Formula  Symmetry  Case  Method  Remark  Static relative permittivity
Ag2SiTe2Se  #36  -  r2SCAN and r2SCAN+rVV10  -  12.2
Sr2Ga2Al2TeS7  #8  +2.4% axial strain in the [100] direction  r2SCAN  -  9.6
CsErS2  P63/mmc  -  r2SCAN and r2SCAN+rVV10  -  11.2
HfVF6  #225  -  PBEsol+U  -  4.7
MgBeZn2Te4  #156  -  r2SCAN  -  9.1
Cr4Ti5GeO18  P1  -  r2SCAN+U, with HSE06's ε∞  -  23.0
Ba2C3  #58  -  r2SCAN  doubtful  13.6
CsC2N5  #15  -  r2SCAN  -  4.6
wolframite-type scandium orthotantalate  #13  -  r2SCAN  -  22.2
Cr3(PO4)2 (chromium(II) orthophosphate)  #14  -  r2SCAN+U and PBEsol+U  -  7.5
ZrVF6  #225  -  r2SCAN+U and HSE06  -  4.5
CaZnTi2O6  #15  -  r2SCAN  -  12.7
SrAl2(P2O7)2  #2  -  r2SCAN  -  8.8
K2NiAs2  #63  -  r2SCAN and r2SCAN+rVV10  -  12.3
LaLuCu2O2Se2  #99  under biaxial strain of +2% in the (100) plane, other dimensions fixed  r2SCAN+D4  -  24.9